Simulation summary

## B3Nb in R-3m
optB88-vdW results
conventional cell volume (hexagonal axes): 239.5 Å³
number of formula units Z: 6

## K3S6U2Zr in C2/m
r2SCAN+rVV10 results
volume of the unit cell (Z = 2): 602.4 Å³

## carbon dioxide in P6_222
DFT-LDA results
unit cell volume: 71.67 Å³
number of formula units Z: 3

## Ca2LaNi in P4mm
PET-OMat-S (machine-learned potential) results
volume of the conventional unit cell (4 atoms): 123.9 Å³

## lanthanum oxyselenide in P-3m1
r2SCAN+rVV10 results
cell volume (5 atoms): 102.9 Å³

## AlPt6Y2 in C2/m
GGA-PBEsol results
unit-cell volume: 317.1 Å³
number of atoms in the cell: 18

## InN3Sc2 in Immm
PET-MAD-S 1.6 (machine-learned potential) results
conventional cell volume: 141.2 Å³
number of formula units Z: 2

## F3TlYb in Pm-3m
r2SCAN+rVV10 results
volume of the unit cell (5 atoms): 89.40 Å³
volume per atom: 17.88 Å³

## indium pyrosilicate in C2/m
GGA-PBE results
cell volume (Z = 2): 273.2 Å³

## Cs2I6NaSc in Fm-3m
r2SCAN+rVV10 results
cell volume V (Z = 4): 1678 Å³

## AlBaGeH in P3m1
GGA-PBE results
unit cell volume (Z = 1): 86.68 Å³

## AgSe3Th4 in I4/mmm
r2SCAN+rVV10 results
cell volume: 428.3 Å³
number of formula units Z: 2

## GdPt in Pnma
GGA-PBEsol results
cell volume V (Z = 4): 174.8 Å³

## PbTe4Y2 in P2/m
r2SCAN+rVV10 results
unit cell volume (Z = 1): 247.2 Å³

## Au14InPd in Amm2
r²SCAN results
volume of the unit cell: 561.6 Å³
number of formula units Z: 2

## zincblende barium sulphide
DFT-LDA results
cell volume V (Z = 4): 324.2 Å³

## trilithium niobate in I4/mmm
r²SCAN results
cell volume V (Z = 2): 142.0 Å³
volume per atom: 8.874 Å³

## CaC2-type barium dioxide
PET-OMat-S (machine-learned potential) results
volume of the conventional unit cell (Z = 2): 103.6 Å³

## europium diselenide in I4/mcm
AM05 results
volume of the conventional unit cell (12 atoms): 294.7 Å³

## Mo2S3Se in P3m1
PET-MAD-S 1.6+D3(BJ) (machine-learned potential) results
unit cell volume (6 atoms): 110.8 Å³

## hexagonal cadmium(II) sulfide
OFR2 results
unit cell volume (4 atoms): 99.84 Å³

## Ca4O9U2 in C2/c
r²SCAN results
unit cell volume (60 atoms): 881.4 Å³

## Cd2SSn2Te3 in P4/mmm
GGA-PBEsol results
cell volume V: 216.3 Å³
number of atoms in the cell: 8

## Se2Te6Ti3W in P3m1
rev-vdW-DF2 results
volume of the conventional unit cell: 303.4 Å³
number of atoms in the cell: 12
volume per atom: 25.29 Å³